| Compound | Symmetry | System | Functional | Remark | Result |
|---|---|---|---|---|---|
| cinnabar cadmium telluride | - | under biaxial strain of +2.4% in the (10-10) plane, other dimensions fixed | PBEsol | - | lowest zone-centre optic mode frequency (negative when imaginary) 20.48 cm^-1 |
| TaNbCN | Imm2, no. 44 | using the TaMoCN cell parameters | r²SCAN | - | mean NN distance 2.197 angstrom; average distance from the Nb site to its 6 nearest neighbors 2.232 angstrom |
| Ti3Nb2Ru2 | R-3m | (21-37) surface | r²SCAN | - | surface energy per unit area 2.62 J/m2 |
| Na3CrNp2N6 | C2/m | - | r²SCAN shifted to the HSE06 gap | - | n(589 nm, E ⊥ ab) 2.41; real part of the refractive index for E ∥ b at 589 nm 3.83; refractive index along the a axis at 589 nm 3.91 |
| V2Pd8Si | Immm, no. 71 | - | r²SCAN | - | orbital-resolved DOS at EF for V 3d (eV⁻¹ per V atom) 1.86; orbital-resolved DOS at EF for Pd 4d (eV⁻¹ per Pd atom) 0.29; orbital-resolved DOS at EF for Si 3p (eV⁻¹ per Si atom) 0.15 |
| Na2Zn2Si2O7 | Ama2, no. 40 | - | HSE06 | - | calculated minimum direct energy gap 5.56 eV; density 3.52 g/cm³; decomposition energy (negative if stable) -1 meV per atom |
| (105)-oriented TlCu6S4 surface | I4/mmm, no. 139 | top layer Cu, then Cu, Cu and S | r²SCAN | - | tensile surface stress τ averaged over in-plane directions 0.0 N/m |
| LaCoAl5 | P4/mmm | at 6 GPa | r²SCAN | - | lattice parameter a 4.193 angstrom; lattice parameter c 6.916 angstrom; density 4.543 g/cm³; mean NN distance 2.597 angstrom; min. Co–1NN distance 2.450 angstrom; maximum distance from Co to its first-shell neighbors 2.450 angstrom |
| LaY2Ag3 | P4/mmm, no. 123 | - | r²SCAN | metallic, and in good metals electrons carry most of the heat | Pugh's ductility index (B/G) 2.76; vl 3.71 km s⁻¹; vt 1.84 km s⁻¹; vm 2.06 km s⁻¹; Debye temp. 210 K; theoretical minimum κL 0.48 W/m-K |
| Sr2Pd2Ga | C2/c | - | r²SCAN | - | bare conduction-electron plasma energy Ep 2.57 eV; minimum Drude plasma frequency over polarization directions 1.86 eV; lowest volume plasmon energy Ep 7.17 eV; plasmonic FOM (−Re ε/Im ε) at 633 nm 0.51; solar absorptance of an opaque sample 40 %; visible transmittance T_vis at a film thickness of 10 nm 38 % |
| MgSn(AsO4)2 | C2/m, no. 12 | - | r²SCAN | - | high-frequency dielectric constant 3.24; vibrational part of the static dielectric constant 5.29; refractive index (RI) 1.80; birefringence 0.054; optical reflectivity at photon energies below Eg 0.082; electronic polarizability 15.0 Å³ per formula unit |
| Bi12RuO20 | I23, no. 197 | - | r²SCAN | has imaginary modes | high-frequency dielectric constant 6.44; refractive index (RI) 2.54; birefringence 0.000; optical reflectivity at photon energies below Eg 0.189; electronic polarizability 82.5 Å³ per formula unit; largest ωLO among the polar modes 620 cm^-1 |
| NaPt2Se3 | R-3m, no. 166 | - | AK13 | - | reciprocal of the direction-averaged inverse hole effective mass 0.908 m₀ |
| Na2HgO2(001) [I4/mmm] grown on MgTa2O6(100) [P4_2/mnm] | - | - | r²SCAN+rVV10 | - | work of separation (WoS) 0.31 J/m2; shortest distance across the interface 2.53 angstrom; interface dipole Δ -1.25 eV |
| BaSb2B2O7 | R32, no. 155 | cobalt-for-antimony substitution (Co_Sb) | r²SCAN with HSE06 band edges | - | (+1/0) CTL below the CBM 3.42 eV; (0/−1) CTL above the VBM 2.17 eV; (0/−1) CTL below the CBM 1.42 eV |
| Ge3Te2Se | Pmmn, no. 59 | p-type carriers | HSE06 + spin-orbit coupling | - | Seebeck coefficient S at T = 600 K and doping concentration 1e+18 cm⁻³ 413 uV/K; Seebeck coefficient S at T = 600 K and doping concentration 1e+19 cm⁻³ 296 uV/K; Seebeck coefficient S at T = 600 K and doping concentration 1e+20 cm⁻³ 147 uV/K; Seebeck coefficient S at T = 600 K and doping concentration 1e+21 cm⁻³ 67 uV/K |
| CaMg3O4 | Cmmm | electrons | r²SCAN + spin-orbit coupling | - | (S²σ/τ)_max at T = 300 K 2.5 ×10¹⁰ W/(m K² s); (S²σ/τ)_max at T = 600 K 7.0 ×10¹⁰ W/(m K² s); (S²σ/τ)_max at T = 900 K 13 ×10¹⁰ W/(m K² s) |
| TlPuSn2I8 | P2/m | - | r²SCAN+U | - | magnetization M 0.42 μB/atom |
| R-3c Ni3C(01-12) on Pnma SnS(100) | - | - | r²SCAN+rVV10 with HSE06 band edges | this method failed a lab check: a barrier's change between two metals on one substrate | hole Schottky barrier 0.92 eV |
| LaZn2Al5 | Immm | - | r²SCAN | - | number of electrons in occupied 5d states per La atom 2.4; occupied La 5d band center relative to the Fermi level -2.65 eV; number of electrons in occupied 4f states per La atom 0.2; occupied La 4f band center relative to the Fermi level -1.36 eV; number of electrons in occupied 3d states per Zn atom 9.9; occupied Zn 3d band center relative to the Fermi level -8.40 eV |
| K3CoRh2Se6 | C2/m | - | r²SCAN | - | hull distance 37 meV per atom; cohesive energy 3.59 eV atom⁻¹; density 5.30 g/cm³ |
| MnSc2VO6 | P1 | - | r²SCAN+U | - | upper bound on the polarization switching barrier 165 meV per atom |
| ZrB2(11-20) [P6/mmm] grown on GaN(11-20) [P6_3mc], lattice match 3 | - | - | r²SCAN+rVV10 | this method failed a lab check: work of separation | work of separation (WoS) 2.85 J/m2 |
| LaAg | Cmcm | - | HSE06 | - | density of states within about 0.2 eV of the Fermi energy 0.718 states/eV per atom; Fermi-surface average of vF 3.135 10⁵ m/s |
| MnMo2S4 | C2/m, no. 12 | - | r²SCAN | - | electron density-of-states effective mass 6.0 m₀; effective density of states in the conduction band at 300 K 3.7e+20 cm⁻³; energy distance to the next-lowest conduction band with the same spin orientation 0.00 eV; hole effective mass 0.92 m₀; density-of-states mass md* for holes 2.5 m₀; VB effective density of states at 300 K 9.9e+19 cm⁻³ |
| Ca2CoSn8 | P4/mmm | - | r²SCAN | - | formation energy -0.20 eV atom⁻¹ |
| La4CSb2 | I4/mmm, no. 139 | - | r²SCAN+rVV10 | - | reflection dip wavelength λ_dip 400 nm; dip reflectance 33 % |
| MgNiSi2 | P21/m | - | r²SCAN | - | ħω_p 5.4 eV; root-mean-square Fermi velocity 0.77 ×10⁶ m/s; sum of the spin-up and spin-down DOS at the Fermi energy 0.28 per eV per atom; dimensionless electron–phonon coupling (EPC) strength λ 0.34; transport electron-phonon coupling constant 0.36; phonon energy at which the cumulative transport electron-phonon coupling reaches half its total 21 meV |
| AlHCl4 | C2/c, no. 15 | - | r²SCAN+rVV10 | - | magnitude of e²qQ/h at the H site 0.036 MHz; frequency of the uppermost H NQR line 0.028 MHz |
| Ta7B4C4 | Immm, no. 71 | - | r²SCAN | - | second-order elastic constant C11 603 GPa; second-order elastic constant C12 205 GPa; second-order elastic constant C13 163 GPa; second-order elastic constant C22 578 GPa; second-order elastic constant C23 174 GPa; second-order elastic constant C33 625 GPa |
| Mg3Au | P63/mmc | (10-11) surface, ending in Mg over 2 Mg | r²SCAN | - | WF 3.37 eV |
| SrPbGeO5 | C2/c, no. 15 | - | r²SCAN | - | Vzz(Ge) 2.51 ×10²¹ V/m²; (Vxx − Vyy)/Vzz at the Ge site 0.56; magnitude of e²qQ/h at the Ge site 11.9 MHz; frequency of the uppermost Ge NQR line 1.93 MHz |